First-principles data

Q: What does PBEsol give for InAlN2 (Pmc21)?
A: The cell volume (8 atoms) is 102.0 Å³.

Task: estimate the r²SCAN+U result for Ca2W3O8 (Cm).
Answer: cell volume V (26 atoms) 328.1 Å³ and volume per atom 12.62 Å³

Task: estimate the LDA result for Ta3Cu (P4/mmm).
Answer: unit-cell volume 63.35 Å³ and number of atoms in the cell 4

Q: What does PBEsol give for α-PbO2-type stannic oxide (Pbcn)?
A: The conventional cell volume (12 atoms) is 143.2 Å³.

Q: What does r2SCAN give for Pt3Te2 (R32)?
A: The unit cell volume (hexagonal axes) is 319.2 Å³ and the number of atoms in the cell is 15.

Task: estimate the PBE+D3(BJ) result for In4Te2SeS (P3m1).
Answer: cell volume (8 atoms) 252.7 Å³ and volume per atom 31.58 Å³

Task: estimate the PET-MAD-S 1.6 (machine-learned potential) result for Al₇Ga₂P₃As₆ (Cm).
Answer: unit cell volume (36 atoms) 794.2 Å³

Q: What does r²SCAN+rVV10 give for C₈H₃Cl₂FN₂ (P2₁/c)?
A: The conventional cell volume is 768.6 Å³ and the number of formula units Z is 4.

Q: What does HSE06 give for Cd₄STe₃ (P-43m)?
A: The conventional cell volume is 261.3 Å³, the number of formula units Z is 1 and the volume per atom is 32.66 Å³.

Q: What does r2SCAN give for Li2CrHfS4 (P2/m)?
A: The conventional cell volume is 138.8 Å³ and the number of atoms in the cell is 8.

Q: What does r²SCAN+rVV10 give for zinc-blende ZnS (F-43m)?
A: The unit cell volume (Z = 4) is 154.9 Å³.

Q: What does PET-OMat-S (machine-learned potential) give for MnCrFe₈B₄Si₂ (I4/m)?
A: The cell volume (Z = 2) is 312.5 Å³.

Q: What does r²SCAN+rVV10 give for Bi₂Sn₂O₅ (P-1)?
A: The unit cell volume (72 atoms) is 1197 Å³.

Task: estimate the PBE+D3(BJ) result for CdIn₂GeO₆ (P-6m2).
Answer: cell volume 133.9 Å³ and number of formula units Z 1

Task: estimate the PBE result for PbO (Fm-3m).
Answer: cell volume V (Z = 4) 146.5 Å³

Task: estimate the r2SCAN result for K₃MnH₅ (I4/mcm).
Answer: unit-cell volume (36 atoms) 658.8 Å³

Task: estimate the r2SCAN result for MgIrB (P6₂22).
Answer: cell volume (Z = 6) 227.2 Å³

Q: What does LDA give for Sc₂FeAlC (P4/mmm)?
A: The unit-cell volume is 71.48 Å³, the number of formula units Z is 1 and the volume per atom is 14.30 Å³.

Task: estimate the PET-OMat-S (machine-learned potential) result for WCoIrRh (I-4m2).
Answer: volume of the conventional unit cell 110.7 Å³, number of atoms in the cell 8 and volume per atom 13.83 Å³

Task: estimate the r2SCAN result for ZrTiSi₂ (Pmn2₁).
Answer: volume of the conventional unit cell (8 atoms) 129.7 Å³

Task: estimate the r²SCANh result for rock-salt lanthanum monoantimonide.
Answer: cell volume 282.0 Å³ and number of atoms in the cell 8

Task: estimate the r2SCAN result for Ba₂GeS₄ (Pnma).
Answer: unit-cell volume (28 atoms) 771.1 Å³

Q: What does r2SCAN give for CaLaTl₂ (Fm-3m)?
A: The cell volume is 483.0 Å³, the number of atoms in the cell is 16 and the volume per atom is 30.19 Å³.

Task: estimate the r2SCAN result for MoNiIrSi2 (Pbcm).
Answer: unit cell volume 263.0 Å³ and number of formula units Z 4